DFT results

formula; space group; method; result
NaAg2PuBr6; R-3, no. 148; r2SCAN+rVV10; effective electron mass in the c direction 38 m_0
Na4U3HfN8; R-3m, no. 166; r²SCAN; conduction-band effective mass parallel to the ab plane 14 m_0
OsBr5Cl; P-1, no. 2; r2SCAN+rVV10; "electron mass 9° off the c-axis 1.1 m_0; electron effective mass at 9° from the normal to the ac plane 7.8 m_0"
Tb2GeB2O8; Pbcn, no. 60; r²SCAN; "effective electron mass in the c direction 0.62 m_0; effective electron mass in the b direction 0.63 m_0; m_e* along a 0.93 m_0"
Ca6As2PN; P2_1/c, no. 14; r2SCAN+rVV10; "effective electron mass in the b direction 0.31 m_0; m_e* along a 0.37 m_0; conduction-band effective mass normal to the (001) plane 0.66 m_0"
RbNd2CuS4; Cmcm, no. 63; r²SCAN; "m_e* along a 0.32 m_0; effective electron mass in the b direction 0.91 m_0; effective electron mass in the c direction 2.2 m_0"
Ba2SmInSe5; Cmc2_1, no. 36; r2SCAN+rVV10; "m_e* along a 0.17 m_0; effective electron mass in the c direction 0.28 m_0; effective electron mass in the b direction 0.51 m_0"
Sr2CaMoO6; P2_1/c, no. 14; r²SCAN; "effective electron mass in the b direction 1.0 m_0; electron m* at 10° relative to the a axis 1.2 m_0; effective electron mass at 10° to the ab-plane normal 1.6 m_0"
monoclinic manganese thiogallate; -; r²SCAN; "effective electron mass at 29° to the ab-plane normal 0.34 m_0; effective electron mass at 7° to the [10−1] direction 0.43 m_0; effective electron mass in the b direction 0.70 m_0"
K3Ag3As2; R-3m, no. 166; r2SCAN+rVV10; "conduction-band effective mass parallel to the ab plane 0.20 m_0; effective electron mass in the c direction 2.2 m_0"
Ca5MgS6; C2/m, no. 12; r²SCAN; "effective electron mass at 2° to the [10−1] direction 0.43 m_0; effective electron mass m*_e (⊥ to that direction) 0.45 m_0"
Na2TmWO4(PO4); Ibca, no. 73; r²SCAN; "m_e* along a 2.0 m_0; effective electron mass in the b direction 7.6 m_0; effective electron mass in the c direction 9.1 m_0"
C2H3N; Cmc21; r2SCAN+rVV10; "effective electron mass in the c direction 1.0 m_0; m_e* along a 1.0 m_0; effective electron mass in the b direction 2.5 m_0"
Sr2MnWO6; C2/m, no. 12; r2SCAN+U; "electron mass 3° off the c-axis 1.5 m_0; effective electron mass in the b direction 2.4 m_0; m_e* (3° from a*) 5.3 m_0"
BaCuTiSe3; Cmcm, no. 63; r²SCAN; "effective electron mass in the c direction 0.44 m_0; m_e* along a 1.4 m_0; effective electron mass in the b direction 18 m_0"
K2Sc2US6; C2/m; r2SCAN+rVV10; "electron m* at 2° relative to the a axis 12 m_0; effective electron mass in the b direction 18 m_0"
Ra(BF4)2; C2/m, no. 12; r²SCAN; "electron mass 7° off the c-axis 0.47 m_0; effective electron mass in the b direction 0.64 m_0; m_e* (7° from a*) 0.69 m_0"
Bi3AsTe3S3; R3m, no. 160; r2SCAN+rVV10; "conduction-band effective mass parallel to the ab plane 0.23 m_0; effective electron mass in the c direction 0.56 m_0"
Ba2Nb2O7; C2/m, no. 12; r²SCAN; "m_e* (29° from a*) 0.76 m_0; electron mass 29° off the c-axis 0.79 m_0; effective electron mass in the b direction 0.93 m_0"
Fe8O9; P-1; r2SCAN+U; m_e* along a 13 m_0
Cs2Be3Se4; Ibam, no. 72; r²SCAN; "effective electron mass in the b direction 0.44 m_0; m_e* along a 0.44 m_0; effective electron mass in the c direction 0.57 m_0"
pentacene; P2_1, no. 4; r2SCAN+rVV10; "effective electron mass in the b direction 2.2 m_0; effective electron mass at 8° to the ab-plane normal 7.3 m_0; electron m* at 8° relative to the a axis 8.4 m_0"
Ca3S2Cl2; C2/m, no. 12; r2SCAN+rVV10; "effective electron mass in the b direction 0.37 m_0; electron m* at 11° relative to the a axis 0.60 m_0; effective electron mass at 11° to the ab-plane normal 3.5 m_0"
RbFeCr2O8; Pnma; r2SCAN+U; "effective electron mass in the b direction 6.2 m_0; effective electron mass in the c direction 32 m_0"